First-principles data

Calculations on K3EuSi2O7 [P6_3/mmc, hexagonal] with r2SCAN meta-GGA yield a nearest neighbours (Si–O) of 1.62 Å, a nearest neighbours (Eu–O) of 2.30 Å and a nearest neighbours (K–O) of 2.83 Å.